{"formula": "ordered CeI0.5Cl2.5", "sg": "Pm", "xc": "r2SCAN+U", "E_VBM − E_VBM(opposite spin) [eV]": 0.67, "opposite-spin CBM relative to the overall CBM [eV]": 0.88}
{"formula": "BaTi2(P2O7)2", "sg": "C2/c", "xc": "r2SCAN+U", "E_VBM − E_VBM(opposite spin) [eV]": 2.51, "opposite-spin CBM relative to the overall CBM [eV]": 0.65}
{"formula": "ZnW2O6", "sg": "Cc", "xc": "r2SCAN+U", "E_VBM − E_VBM(opposite spin) [eV]": 0.01, "opposite-spin CBM relative to the overall CBM [eV]": 0.36}
{"formula": "Pb2PaBr8", "sg": "C2/m", "xc": "r2SCAN+rVV10", "E_VBM − E_VBM(opposite spin) [eV]": 1.96, "opposite-spin CBM relative to the overall CBM [eV]": 0.21}
{"formula": "RbMgPuBr6", "sg": "P-31c", "xc": "r2SCAN+U", "E_VBM − E_VBM(opposite spin) [eV]": 1.12, "opposite-spin CBM relative to the overall CBM [eV]": 1.72}
{"formula": "Np(PO4)F2", "sg": "Pmmn", "xc": "r2SCAN+rVV10", "E_VBM − E_VBM(opposite spin) [eV]": 1.39, "opposite-spin CBM relative to the overall CBM [eV]": 0.50}
{"formula": "jokokuite (MnSO4·5H2O)", "xc": "r2SCAN+U+rVV10", "E_VBM − E_VBM(opposite spin) [eV]": 1.85, "opposite-spin CBM relative to the overall CBM [eV]": 0.23}
{"formula": "Li3Cr2(PO4)2F2", "sg": "P-1", "xc": "r2SCAN+U", "E_VBM − E_VBM(opposite spin) [eV]": 3.00, "opposite-spin CBM relative to the overall CBM [eV]": 0.78}
{"formula": "CrPSe3", "sg": "Pnma", "xc": "r2SCAN+rVV10", "E_VBM − E_VBM(opposite spin) [eV]": 0.21, "opposite-spin CBM relative to the overall CBM [eV]": 0.04}
{"formula": "Na2UCl6", "sg": "P42/mnm", "xc": "r2SCAN+U", "E_VBM − E_VBM(opposite spin) [eV]": 1.18, "opposite-spin CBM relative to the overall CBM [eV]": 0.93}
{"formula": "Li3CuF6", "sg": "Pna21", "xc": "DFT (r2SCAN)", "E_VBM − E_VBM(opposite spin) [eV]": 0.33, "opposite-spin CBM relative to the overall CBM [eV]": 6.28}
{"formula": "Fe5O3F7", "sg": "C2", "xc": "r2SCAN+U", "E_VBM − E_VBM(opposite spin) [eV]": 1.13, "opposite-spin CBM relative to the overall CBM [eV]": 0.23}
{"formula": "SrEu(CN2)Br2", "sg": "Cm", "xc": "DFT (r2SCAN)", "E_VBM − E_VBM(opposite spin) [eV]": 3.26, "opposite-spin CBM relative to the overall CBM [eV]": 0.19}
{"formula": "FeV3O8", "sg": "C2", "xc": "r2SCAN+U", "E_VBM − E_VBM(opposite spin) [eV]": 2.63, "opposite-spin CBM relative to the overall CBM [eV]": 0.89}
{"formula": "Ba4CoRe2O12", "sg": "R-3m", "xc": "r2SCAN+U", "E_VBM − E_VBM(opposite spin) [eV]": 0.47, "opposite-spin CBM relative to the overall CBM [eV]": 0.08}
{"formula": "mohrite ((NH4)2Fe(SO4)2·6H2O)", "xc": "r2SCAN+U+rVV10", "E_VBM − E_VBM(opposite spin) [eV]": 1.40, "opposite-spin CBM relative to the overall CBM [eV]": 0.03}
{"formula": "Ce2SiO4Se", "sg": "Pbcm", "xc": "r2SCAN+U", "E_VBM − E_VBM(opposite spin) [eV]": 0.34, "opposite-spin CBM relative to the overall CBM [eV]": 0.79}
{"formula": "Ho2CuGe4O12", "sg": "P-1", "xc": "r2SCAN+U", "E_VBM − E_VBM(opposite spin) [eV]": 0.17, "opposite-spin CBM relative to the overall CBM [eV]": 1.11}
{"formula": "FrK2PtO2", "sg": "Pnnm", "xc": "DFT (r2SCAN)", "E_VBM − E_VBM(opposite spin) [eV]": 0.26, "opposite-spin CBM relative to the overall CBM [eV]": 1.18}
{"formula": "Tl4Ce3PuSe8", "sg": "R-3m", "xc": "r2SCAN+rVV10", "E_VBM − E_VBM(opposite spin) [eV]": 0.66, "opposite-spin CBM relative to the overall CBM [eV]": 1.13}
{"formula": "CaFeV(P2O7)2", "sg": "P1", "xc": "r2SCAN+U", "E_VBM − E_VBM(opposite spin) [eV]": 0.80, "opposite-spin CBM relative to the overall CBM [eV]": 0.81}
{"formula": "Tl2Ce2PaS6", "sg": "C2/m", "xc": "r2SCAN+rVV10", "E_VBM − E_VBM(opposite spin) [eV]": 1.73, "opposite-spin CBM relative to the overall CBM [eV]": 0.27}
{"formula": "Sr2EuAmO6", "sg": "P21/c", "xc": "DFT (r2SCAN)", "E_VBM − E_VBM(opposite spin) [eV]": 1.12, "opposite-spin CBM relative to the overall CBM [eV]": 2.53}
{"formula": "CrNbO4", "sg": "Pbcn", "xc": "r2SCAN+U", "E_VBM − E_VBM(opposite spin) [eV]": 1.23, "opposite-spin CBM relative to the overall CBM [eV]": 0.20}
{"formula": "LiPuOSe", "sg": "P4/nmm", "xc": "DFT (r2SCAN)", "E_VBM − E_VBM(opposite spin) [eV]": 2.02, "opposite-spin CBM relative to the overall CBM [eV]": 1.30}
{"formula": "C14H8N6Ni2", "sg": "C2/c", "xc": "r2SCAN+rVV10", "E_VBM − E_VBM(opposite spin) [eV]": 0.08, "opposite-spin CBM relative to the overall CBM [eV]": 0.04}
{"formula": "TbCrO4", "sg": "I4122", "xc": "r2SCAN+U", "E_VBM − E_VBM(opposite spin) [eV]": 2.11, "opposite-spin CBM relative to the overall CBM [eV]": 0.65}
{"formula": "RbLiNbF6", "sg": "P-31c", "xc": "DFT (r2SCAN)", "E_VBM − E_VBM(opposite spin) [eV]": 5.51, "opposite-spin CBM relative to the overall CBM [eV]": 0.45}
{"formula": "RbAgPuCl6", "sg": "P-31c", "xc": "r2SCAN+U", "E_VBM − E_VBM(opposite spin) [eV]": 0.09, "opposite-spin CBM relative to the overall CBM [eV]": 1.11}
{"formula": "Y2V2O7", "sg": "P-1", "xc": "r2SCAN+U", "E_VBM − E_VBM(opposite spin) [eV]": 2.85, "opposite-spin CBM relative to the overall CBM [eV]": 0.48}
{"formula": "ordered In0.5Al0.5CrO3", "sg": "R3", "xc": "r2SCAN+U", "E_VBM − E_VBM(opposite spin) [eV]": 1.22, "opposite-spin CBM relative to the overall CBM [eV]": 0.72}
{"formula": "C18H22CoN4O16", "sg": "P-1", "xc": "r2SCAN+rVV10", "E_VBM − E_VBM(opposite spin) [eV]": 0.73, "opposite-spin CBM relative to the overall CBM [eV]": 0.00}